Computed values

potassium calcium indium bromide (KCa2InBr6) in R3, rhombohedral
functional: MACE-MPA-0 (machine-learned potential)
unit cell volume (hexagonal axes, 30 atoms): 1087 Å³

Ga4InP4As in R3m
functional: LDA
unit cell volume (hexagonal axes, 30 atoms): 641.0 Å³
volume per atom: 21.37 Å³

CoNi2 intermetallic in Fmmm, orthorhombic
functional: GGA-PBEsol
unit cell volume (Z = 4): 124.5 Å³

η2-AlCu
functional: r²SCAN
unit cell volume: 273.0 Å³
number of formula units Z: 10

lead cobalt fluoride (PbCoF4) in I41/a, tetragonal
functional: r2SCAN+U
unit cell volume: 357.1 Å³
number of formula units Z: 4

CaCu2As2 in P4/nmm
functional: LDA
unit cell volume (10 atoms): 167.3 Å³
volume per atom: 16.73 Å³

PNH2Br3 in P1, triclinic
functional: r2SCAN+D4
unit cell volume (14 atoms): 296.0 Å³

strontium lutetium aluminum oxide (SrLu2Al2O7) in Ima2, orthorhombic
functional: r²SCAN
unit cell volume: 1356 Å³
number of atoms in the cell: 96

silver indium gold sulfide (Ag6InAuS4) in R-3, rhombohedral
functional: GGA-PBEsol
unit cell volume (hexagonal axes, 36 atoms): 700.7 Å³
volume per atom: 19.47 Å³

Bi2Te3SeCl8 in P1, triclinic
functional: HSE06+D3
unit cell volume (Z = 1): 467.5 Å³

Heusler TiNi2Ga in Fm-3m
functional: HSE12s
unit cell volume (16 atoms): 197.3 Å³
volume per atom: 12.33 Å³

Pd14AgAu in Amm2
functional: r²SCAN
unit cell volume (Z = 2): 488.6 Å³

Si5CGe4 in I-4m2
functional: GFN1-xTB (tight binding)
unit cell volume: 402.5 Å³
number of formula units Z: 2

zirconium niobium nitride (ZrNb3N4) in Pm-3m, cubic
functional: r²SCAN
unit cell volume: 88.40 Å³
number of atoms in the cell: 8

cesium silver uranium sulfide (Cs2Ag2US4) in C2/m, monoclinic
functional: r2SCAN+rVV10
unit cell volume: 483.1 Å³
number of atoms in the cell: 18
volume per atom: 26.84 Å³

rock-salt CsF
functional: GGA-PBEsol
unit cell volume (Z = 4): 211.5 Å³

strontium calcium manganese oxide (Sr3CaMnO6) in R-3c, rhombohedral
functional: r2SCAN+U
unit cell volume (hexagonal axes): 914.1 Å³
number of atoms in the cell: 66

AgC6F5 in Cmcm, orthorhombic
functional: PET-MAD-S 1.6+D3(BJ) (machine-learned potential)
unit cell volume (48 atoms): 612.9 Å³

PdZn3 intermetallic in P-6m2, hexagonal
functional: r2SCAN+rVV10
unit cell volume (Z = 1): 57.00 Å³

vanadium oxide (V3O7) in Pmmn, orthorhombic
functional: r2SCAN+U+rVV10
unit cell volume: 241.2 Å³
number of formula units Z: 2

copper iron scandium oxide (Cu2FeSc3O7) in R3m, rhombohedral
functional: HSE
unit cell volume (hexagonal axes): 477.8 Å³
number of formula units Z: 3

MnGa3 intermetallic in P42/mnm, tetragonal
functional: r²SCAN
unit cell volume (16 atoms): 258.7 Å³

SnAg2STe2 in P3m1, trigonal
functional: rev-vdW-DF2
unit cell volume: 150.9 Å³
number of formula units Z: 1

barium copper arsenide (BaCuAs) in P63/mmc, hexagonal
functional: r²SCAN
unit cell volume: 150.7 Å³
number of atoms in the cell: 6

cesium rubidium indium chloride (CsRb2InCl4) in P2/m, monoclinic
functional: r2SCAN+rVV10
unit cell volume (Z = 1): 286.3 Å³

iron indium tin oxide (Fe2InSnO6) in P1, triclinic
functional: r2SCAN+U
unit cell volume: 115.0 Å³
number of atoms in the cell: 10
volume per atom: 11.50 Å³

LiAgIn2Se4 in I-4
functional: r²SCAN
unit cell volume (Z = 2): 435.3 Å³

KAcSnPbSe4 in I-4m2
functional: HSE
unit cell volume: 490.5 Å³
number of formula units Z: 2

tetragonal double perovskite AuAgCs2Cl6
functional: GGA-PBE
unit cell volume: 641.8 Å³
number of atoms in the cell: 20
volume per atom: 32.09 Å³

SbNbO4 in Pnna
functional: PET-OMAD-S+D3(BJ) (machine-learned potential)
unit cell volume: 317.8 Å³
number of atoms in the cell: 24

TiNbRuAl2 intermetallic in I4mm, tetragonal
functional: PET-OMat-S (machine-learned potential)
unit cell volume (Z = 2): 157.3 Å³

K2TaAlO6 in Fm-3m
functional: r²SCAN
unit cell volume (Z = 4): 476.3 Å³